Simulation summary

According to GGA-PBE, B2 TiOs has a total magnetic moment of 0.00 μB per formula unit.